Calculations on orthorhombic Ta$_5$Si (space group Cmmm) with DFT-r2SCAN yield a mean net atomic charge of Ta from Bader analysis of 0.23 e and a mean net atomic charge of Si from Bader analysis of -1.13 e.
Calculations on trigonal Ti$_3$VIn$_2$ (space group P$\bar{3}$m1) with DFT-r2SCAN yield a mean net atomic charge of Ti from Bader analysis of 0.91 e, a mean net atomic charge of V from Bader analysis of -0.04 e and a mean net atomic charge of In from Bader analysis of -1.35 e.